Computed values

With r²SCAN, we obtain for Ir2PtV3 (No. 123) a root-mean-square Fermi velocity of 3.77 10⁵ m/s, a plasma frequency along a of 5.43 eV, a plasma frequency along b of 5.43 eV and a plasma frequency along c of 4.33 eV. With r²SCAN, we obtain for HfTaAs (Pnma) a root-mean-square Fermi velocity of 3.92 10⁵ m/s, a plasma frequency along a of 3.51 eV, a plasma frequency along b of 2.94 eV and a plasma frequency along c of 3.42 eV.